First-principles data

Compound & Symmetry & Method & Remark & Result \\
\hline
CaCu$_2$O$_2$ & I4$_1$/amd, #141 & vdW-DF3-opt2 & - & unit cell volume (Z = 4) 259.8 Å³ \\
L12 AuCu$_3$ & Pm$\bar{3}$m, #221 & PBE & - & unit cell volume 54.19 Å³; number of atoms in the cell 4; volume per atom 13.55 Å³ \\
Pd$_3$Ge & Pmmn, #59 & PET-MAD-S 1.6 (machine-learned potential) & - & unit cell volume (Z = 2) 118.3 Å³ \\
V$_2$CuNi$_5$ & Cmmm, #65 & SevenNet-l3i5 (machine-learned potential) & - & unit cell volume (Z = 2) 179.5 Å³ \\
Sc$_4$Hf$_2$TlIn & P4/mmm, #123 & PBEsol & - & unit cell volume (16 atoms) 354.0 Å³ \\
ZnBeSe$_2$ & Pmc2$_1$, #26 & r2SCAN & - & unit cell volume 158.8 Å³; number of atoms in the cell 8 \\
SnSSe & P6$_3$mc, #186 & r2SCAN+D3(BJ) & - & unit cell volume (6 atoms) 148.2 Å³ \\
SiWO$_5$ & C2/c, #15 & r2SCAN+D3(BJ) & - & unit cell volume (28 atoms) 345.2 Å³ \\
MgFeTa$_4$O$_{12}$ & Cmmm, #65 & r2SCAN & - & unit cell volume 413.3 Å³; number of formula units Z 2 \\
Rh$_6$IrAl & P4/mmm, #123 & r2SCAN & - & unit cell volume (8 atoms) 110.1 Å³ \\
Cs$_2$CuNbTe$_4$ & Fddd, #70 & r2SCAN+rVV10 & - & unit cell volume (64 atoms) 2479 Å³ \\
GdNiGe & Pnma, #62 & r2SCAN & - & unit cell volume 216.0 Å³; number of atoms in the cell 12 \\
BaMgAsF & P4/nmm & PET-MAD-S 1.6 (machine-learned potential) & - & unit cell volume 185.1 Å³; number of atoms in the cell 8 \\
SrZnBi2 & I4/mmm & r2SCAN & - & unit cell volume (16 atoms) 480.0 Å³ \\
Sc3Ga2N5 & R-3m & PBE & - & unit cell volume (hexagonal axes) 324.8 Å³; number of formula units Z 3; volume per atom 10.83 Å³ \\
ScAlRu$_2$ & Fm$\bar{3}$m, #225 & r2SCAN & - & unit cell volume (Z = 4) 236.6 Å³; volume per atom 14.79 Å³ \\
Zr$_6$NiBi$_2$ & P$\bar{6}$2m, #189 & r2SCAN & - & unit cell volume (9 atoms) 199.4 Å³; volume per atom 22.16 Å³ \\
Li$_3$CoF$_6$ & R$\bar{3}$, #148 & PET-OMat-S (machine-learned potential) & - & unit cell volume (hexagonal axes, Z = 6) 614.8 Å³ \\
ReSSe & P$\bar{6}$m2, #187 & LDA & - & unit cell volume 104.8 Å³; number of formula units Z 2 \\
ZnHgSSe & Pmm2 & r2SCAN & - & unit cell volume 96.99 Å³; number of formula units Z 1 \\
TaWMo$_2$N$_2$ & P2$_1$/m, #11 & SevenNet-0 (machine-learned potential) & - & unit cell volume (12 atoms) 148.6 Å³ \\
BaYb$_2$NiO$_5$ & Immm, #71 & r2SCAN & doubtful & unit cell volume 236.9 Å³; number of formula units Z 2 \\
Ta$_3$Mo$_3$Al$_2$C$_4$ & P$\bar{3}$m1, #164 & PBEsol & - & unit cell volume (12 atoms) 151.6 Å³ \\
Zr$_3$TaSn$_2$ & P$\bar{3}$m1, #164 & SG4 & - & unit cell volume (Z = 1) 124.2 Å³; volume per atom 20.69 Å³ \\
MgGe$_2$ & I4/mmm, #139 & r2SCAN & - & unit cell volume 113.9 Å³; number of atoms in the cell 6; volume per atom 18.98 Å³ \\
KTlTeCl6 & P4/nmm & LDA & - & unit cell volume 465.5 Å³; number of atoms in the cell 18 \\
Mg$_2$Zn$_3$O$_5$ & Imm2, #44 & MACE-MPA-0 (machine-learned potential) & - & unit cell volume 246.6 Å³; number of formula units Z 2; volume per atom 12.33 Å³ \\
GeSiC$_2$ & R3m, #160 & PBEsol & - & unit cell volume (hexagonal axes) 138.7 Å³; number of formula units Z 3 \\
Mn2CoGa & Imm2 & r2SCAN & - & unit cell volume 104.8 Å³; number of atoms in the cell 8 \\
Au$_2$Zn$_3$Ga$_3$ & R32, #155 & PET-OMAD-S (machine-learned potential) & - & unit cell volume (hexagonal axes, Z = 3) 376.5 Å³ \\
CaGe & Cmcm, #63 & PBE & - & unit cell volume (8 atoms) 201.5 Å³; volume per atom 25.19 Å³ \\
TaNbPd$_2$ & Pmmm, #47 & r2SCAN & - & unit cell volume 64.28 Å³; number of atoms in the cell 4; volume per atom 16.07 Å³ \\